Calculated properties

Calculations on CdSbP (C2) (+1.5% uniaxial strain along [100]) with hybrid DFT (HSE06) yield a longest center-to-vertex distance in the Cd coordination polyhedron of 2.954 angstrom and a mean transverse normal strain of -0.479 %.